Within HSEsol, K3TaS4 [I-43m] is found to have a net magnetic moment of 0.00 μB per atom.